First-principles data

According to DFT (r2SCAN), BaAuPb3 (P4/nmm) has a volume of the unit cell of 320.9 Å³ and a number of atoms in the cell of 10.

According to MACE-MPA-0 (machine-learned potential), monoclinic In3Li5O4 (#12) (remark: doubtful: it relaxed to a cell whose proportions differ from the given one's by over 8%) has a volume of the unit cell of 362.3 Å³, a number of atoms in the cell of 24 and a volume per atom of 15.10 Å³.

According to DFT (LDA), AgAlCOCl4 (P-1) has a volume of the unit cell of 353.1 Å³ and a number of formula units Z of 2.

At the r2SCAN+D4 level, monoclinic Rb2LaBiS4 (#10) shows a volume of the unit cell of 236.3 Å³ and a number of formula units Z of 1.